Crystal & Space group & System & Method & Remark & Result \\
\hline
O$_{45.45}$Si$_{36.36}$N$_{18.18}$ glass & - & H atom occupying a N site, average over sites & HSE06 & this method failed its lab check in oxides; a learned potential made the glass; HSE06 spreads holes too much in silica; the carrier often lies away from the defect & trap level E$_t$ − E$_v$ (1−/0) 4.37 eV; trap depth E$_c$ − E$_t$ (1−/0) 1.09 eV \\
orpiment (As2S3) & P21/c & P on S's site, site 4e at 0.17 0.1 0.15 & r²SCAN+rVV10 with HSE06 band edges & - & trap level E$_t$ − E$_v$ (0/1+) 0.52 eV; trap depth E$_c$ − E$_t$ (0/1+) 2.21 eV; trap level E$_t$ − E$_v$ (1−/0) 1.25 eV; trap depth E$_c$ − E$_t$ (1−/0) 1.47 eV \\
Be$_2$PN$_3$ & Cmc2$_1$, #36 & Be self-interstitial & DD-RSH-CAM & - & trap level E$_t$ − E$_v$ (0/2+) 4.79 eV; trap depth E$_c$ − E$_t$ (0/2+) 2.53 eV; trap level E$_t$ − E$_v$ (1−/0) 6.33 eV; trap depth E$_c$ − E$_t$ (1−/0) 0.98 eV \\
BeCdSn2As4 & I-4 & Sn on Cd's site & DD-RSH-CAM & further charges may be stable & trap level E$_t$ − E$_v$ (1+/2+) 0.84 eV; trap depth E$_c$ − E$_t$ (1+/2+) 0.02 eV; trap level E$_t$ − E$_v$ (0/1+) 0.86 eV; trap depth E$_c$ − E$_t$ (0/1+) 0.00 eV \\
CdAg$_2$SiSe$_4$ & I$\bar{4}$2m, #121 & Se vacancy & r²SCAN+rVV10 with HSE06 band edges & - & trap level E$_t$ − E$_v$ (0/2+) 0.19 eV; trap depth E$_c$ − E$_t$ (0/2+) 1.21 eV; trap level E$_t$ − E$_v$ (1−/0) 1.04 eV; trap depth E$_c$ − E$_t$ (1−/0) 0.36 eV \\
magnesium tin nitride & Pna2$_1$, #33 & Mg-on-Sn antisite & DD-RSH-CAM & - & trap level E$_t$ − E$_v$ (2−/1−) 1.81 eV; trap depth E$_c$ − E$_t$ (2−/1−) 0.90 eV \\
Pt$_3$Mg$_2$O$_8$ & C2/m, #12 & Mg self-interstitial & HSE06 & further charges may be stable & trap level E$_t$ − E$_v$ (1+/2+) 1.36 eV; trap depth E$_c$ − E$_t$ (1+/2+) 1.68 eV \\
4H-SiC & P63mc & interstitial Ti & DD-RSH-CAM & - & trap level E$_t$ − E$_v$ (3+/4+) 0.32 eV; trap depth E$_c$ − E$_t$ (3+/4+) 3.04 eV; trap level E$_t$ − E$_v$ (2+/3+) 0.87 eV; trap depth E$_c$ − E$_t$ (2+/3+) 2.49 eV; trap level E$_t$ − E$_v$ (1+/2+) 2.08 eV; trap depth E$_c$ − E$_t$ (1+/2+) 1.28 eV \\
rubidium phosphinate & Pnma, #62 & F atom occupying an O lattice site & DD-RSH-CAM & - & trap level E$_t$ − E$_v$ (1−/1+) 6.10 eV; trap depth E$_c$ − E$_t$ (1−/1+) 3.66 eV \\
ZnSrPF & P4/nmm, #129 & Li atom occupying a Zn lattice site & HSE06 & - & trap level E$_t$ − E$_v$ (1−/0) 0.05 eV; trap depth E$_c$ − E$_t$ (1−/0) 1.66 eV \\
IGZO & R3m, #160 & Ir atom occupying an In lattice site & HSE06 & - & trap level E$_t$ − E$_v$ (1+/2+) 0.70 eV; trap depth E$_c$ − E$_t$ (1+/2+) 2.33 eV; trap level E$_t$ − E$_v$ (0/1+) 1.79 eV; trap depth E$_c$ − E$_t$ (0/1+) 1.24 eV \\
Li2Pt(IO3)6 & P3 & C on O's site, site 3d at 0.53 0.39 0.32 & r²SCAN with HSE06 band edges & - & trap level E$_t$ − E$_v$ (0/2+) 1.60 eV; trap depth E$_c$ − E$_t$ (0/2+) 1.94 eV; trap level E$_t$ − E$_v$ (1−/0) 2.92 eV; trap depth E$_c$ − E$_t$ (1−/0) 0.61 eV; trap level E$_t$ − E$_v$ (2−/1−) 3.21 eV; trap depth E$_c$ − E$_t$ (2−/1−) 0.33 eV \\
hexagonal lanthanum sesquioxide & - & C atom occupying an O lattice site, on the 1a site, fractional coordinates 0, 0, 0 & HSE06 & further charges may be stable & trap level E$_t$ − E$_v$ (2−/1−) 3.65 eV; trap depth E$_c$ − E$_t$ (2−/1−) 1.64 eV \\
MgCdZn2Te4 & I-42m & F on Te's site & HSE06 & - & trap level E$_t$ − E$_v$ (1−/1+) 1.62 eV; trap depth E$_c$ − E$_t$ (1−/1+) 0.62 eV \\
orthorhombic Ca$_3$AsN & - & O atom occupying a N lattice site & DD-RSH-CAM & further charges may be stable & trap level E$_t$ − E$_v$ (0/1+) 1.92 eV; trap depth E$_c$ − E$_t$ (0/1+) 0.00 eV \\
Li$_6$NBr$_3$ & Ibca, #73 & N-on-Br antisite, on the 8e position, fractional coordinates 0, 0.25, 0.14 & HSE06 & further charges may be stable & trap level E$_t$ − E$_v$ (1−/0) 0.80 eV; trap depth E$_c$ − E$_t$ (1−/0) 2.68 eV; trap level E$_t$ − E$_v$ (2−/1−) 2.39 eV; trap depth E$_c$ − E$_t$ (2−/1−) 1.10 eV \\
α-zinc metaphosphate & C2/c, #15 & Dy atom occupying a Zn lattice site & HSE06 & 4f levels left out & trap level E$_t$ − E$_v$ (1−/1+) 5.30 eV; trap depth E$_c$ − E$_t$ (1−/1+) 1.78 eV \\
titanium(IV) oxide(B) & C2/m, #12 & Ga atom occupying a Ti lattice site, 4i site at (0.19, 0, 0.78) & r²SCAN with HSE06 band edges & further charges may be stable & trap level E$_t$ − E$_v$ (1−/0) 1.09 eV; trap depth E$_c$ − E$_t$ (1−/0) 3.29 eV \\
B20 ruthenium monosilicide & - & Al atom occupying a Si lattice site & DD-RSH-CAM & - & trap level E$_t$ − E$_v$ (1−/0) 0.01 eV; trap depth E$_c$ − E$_t$ (1−/0) 0.49 eV \\
diamond (carbon) & - & Mg-vacancy complex & r2SCAN & - & trap level E$_t$ − E$_v$ (0/1+) 0.05 eV; trap level E$_t$ − E$_v$ (1−/0) 1.85 eV; trap level E$_t$ − E$_v$ (2−/1−) 2.51 eV \\
Ag$_3$LaP$_2$S$_8$ & C2/c, #15 & F atom occupying a S lattice site, Wyckoff position 8f (0.14, 0.25, 0.31) & r²SCAN with HSE06 band edges & - & trap level E$_t$ − E$_v$ (1−/1+) 1.43 eV; trap depth E$_c$ − E$_t$ (1−/1+) 1.61 eV \\
CdAg$_2$SiTeSe$_3$ & Cm, #8 & F atom occupying a Se lattice site, on the 2a site, fractional coordinates 0.85, 0, 0.7 & DD-RSH-CAM & - & trap level E$_t$ − E$_v$ (0/1+) 1.50 eV; trap depth E$_c$ − E$_t$ (0/1+) 0.02 eV \\
monoclinic hafnium(IV) oxide & - & F interstitial paired with a Ti atom occupying a Hf lattice site & r2SCAN & the host may rearrange around Ti_Hf–F_i(0); Ti_Hf–F_i can rearrange into a lower defect & trap level E$_t$ − E$_v$ (1−/0) 0.67 eV \\
ZnAg$_2$SiSe$_4$ & I$\bar{4}$, #82 & N atom occupying a Se lattice site & HSE06 & - & trap level E$_t$ − E$_v$ (1−/0) 0.09 eV; trap depth E$_c$ − E$_t$ (1−/0) 1.88 eV \\
BeMgSe$_2$ & I$\bar{4}$2d, #122 & Se self-interstitial & HSE06 & - & trap level E$_t$ − E$_v$ (2−/0) 3.35 eV; trap depth E$_c$ − E$_t$ (2−/0) 0.30 eV \\
low quartz (silicon(IV) oxide) & - & O vacancy paired with a B atom occupying a Si lattice site & PBE0 & - & trap level E$_t$ − E$_v$ (0/1+) 5.02 eV; trap level E$_t$ − E$_v$ (1−/0) 5.63 eV \\
ZnGa2Se4 & P-42m & Si on Ga's site & r²SCAN with HSE06 band edges & - & trap level E$_t$ − E$_v$ (0/1+) 2.15 eV; trap depth E$_c$ − E$_t$ (0/1+) 0.02 eV \\
Ta$_2$Cu$_3$Tl$_3$S$_8$ & C2, #5 & Mn atom occupying a Ta lattice site & r²SCAN+rVV10 with HSE06 band edges & - & trap level E$_t$ − E$_v$ (1−/0) 1.28 eV; trap depth E$_c$ − E$_t$ (1−/0) 1.34 eV; trap level E$_t$ − E$_v$ (2−/1−) 1.54 eV; trap depth E$_c$ − E$_t$ (2−/1−) 1.08 eV \\
ordered CdTe$_{0.75}$S$_{0.25}$ & Pmm2, #25 & vanadium atom occupying a Cd lattice site, Wyckoff site 1b, x = 0, y = 0.5, z = 0.06 & HSE06 & - & trap level E$_t$ − E$_v$ (0/1+) 0.47 eV; trap depth E$_c$ − E$_t$ (0/1+) 0.88 eV \\
ZrO2 & P42/nmc & interstitial F & HSE06 & - & trap level E$_t$ − E$_v$ (1+/3+) 1.41 eV; trap depth E$_c$ − E$_t$ (1+/3+) 4.31 eV; trap level E$_t$ − E$_v$ (1−/1+) 2.08 eV; trap depth E$_c$ − E$_t$ (1−/1+) 3.64 eV \\
Sn$_2$CdMgAs$_4$ & I$\bar{4}$, #82 & Al atom occupying a Sn lattice site, Wyckoff site 2b, x = 0, y = 0, z = 0.5 & r²SCAN+rVV10 with HSE06 band edges & - & trap level E$_t$ − E$_v$ (1−/0) 0.02 eV; trap depth E$_c$ − E$_t$ (1−/0) 0.82 eV \\
Sr2TaN3 & C2/c & S on N's site, site 8f at 0.17 0.34 0.37 & r²SCAN with HSE06 band edges & - & trap level E$_t$ − E$_v$ (0/1+) 2.50 eV; trap depth E$_c$ − E$_t$ (0/1+) 1.02 eV; trap level E$_t$ − E$_v$ (1−/0) 2.95 eV; trap depth E$_c$ − E$_t$ (1−/0) 0.56 eV; trap level E$_t$ − E$_v$ (2−/1−) 3.30 eV \\